DFT results

Ga₄In₃Mg₂ (space group P1̄, #2)
functional: r2SCAN
free-carrier plasma frequency: 6.12 eV
root mean square (RMS) electron velocity on the Fermi surface: 9.30 ×10⁵ m/s
product of resistivity and mean free path: 13.0 ×10⁻¹⁶ Ω m²
minimum plasma energy ħω_p: 4.97 eV
largest principal value of ω_p: 6.99 eV
ρ_0λ along the best axis: 10.5 ×10⁻¹⁶ Ω m²

CuNiCa₂N (space group P4/mmm, #123)
functional: r2SCAN
free-carrier plasma frequency: 3.21 eV
root mean square (RMS) electron velocity on the Fermi surface: 4.48 ×10⁵ m/s
product of resistivity and mean free path: 22.6 ×10⁻¹⁶ Ω m²
minimum plasma energy ħω_p: 2.57 eV
largest principal value of ω_p: 4.21 eV
ρ_0λ along the best axis: 14.6 ×10⁻¹⁶ Ω m²

RuRh6Pt5 (space group Immm)
functional: r2SCAN
free-carrier plasma frequency: 5.94 eV
root mean square (RMS) electron velocity on the Fermi surface: 3.64 ×10⁵ m/s
product of resistivity and mean free path: 5.57 ×10⁻¹⁶ Ω m²
minimum plasma energy ħω_p: 5.76 eV
largest principal value of ω_p: 6.04 eV
ρ_0λ along the best axis: 5.24 ×10⁻¹⁶ Ω m²

Cu₂ZrAs₂ (space group P3̄m1, #164)
functional: r2SCAN
free-carrier plasma frequency: 2.66 eV
root mean square (RMS) electron velocity on the Fermi surface: 6.19 ×10⁵ m/s
product of resistivity and mean free path: 44.4 ×10⁻¹⁶ Ω m²
minimum plasma energy ħω_p: 2.41 eV
largest principal value of ω_p: 3.11 eV
ρ_0λ along the best axis: 33.2 ×10⁻¹⁶ Ω m²

Al₄Ti₈CN₃ (space group P3̄m1, #164)
functional: r2SCAN
free-carrier plasma frequency: 3.19 eV
root mean square (RMS) electron velocity on the Fermi surface: 3.36 ×10⁵ m/s
product of resistivity and mean free path: 18.0 ×10⁻¹⁶ Ω m²
minimum plasma energy ħω_p: 2.16 eV
largest principal value of ω_p: 3.60 eV
ρ_0λ along the best axis: 14.9 ×10⁻¹⁶ Ω m²

CaZr5N6 (space group C2/m)
functional: r2SCAN
free-carrier plasma frequency: 5.64 eV
root mean square (RMS) electron velocity on the Fermi surface: 7.51 ×10⁵ m/s
product of resistivity and mean free path: 12.4 ×10⁻¹⁶ Ω m²
minimum plasma energy ħω_p: 4.88 eV
largest principal value of ω_p: 6.45 eV
ρ_0λ along the best axis: 9.83 ×10⁻¹⁶ Ω m²

IrBa₃O₇ (space group P4/mbm, #127)
functional: r2SCAN
free-carrier plasma frequency: 0.85 eV
root mean square (RMS) electron velocity on the Fermi surface: 1.10 ×10⁵ m/s
product of resistivity and mean free path: 82.7 ×10⁻¹⁶ Ω m²
minimum plasma energy ħω_p: 0.81 eV
largest principal value of ω_p: 0.86 eV
ρ_0λ along the best axis: 80.5 ×10⁻¹⁶ Ω m²

IrNi₃La₂ (space group R3̄m, #166)
functional: r2SCAN
free-carrier plasma frequency: 3.45 eV
root mean square (RMS) electron velocity on the Fermi surface: 3.27 ×10⁵ m/s
product of resistivity and mean free path: 14.3 ×10⁻¹⁶ Ω m²
minimum plasma energy ħω_p: 3.42 eV
largest principal value of ω_p: 3.46 eV
ρ_0λ along the best axis: 14.1 ×10⁻¹⁶ Ω m²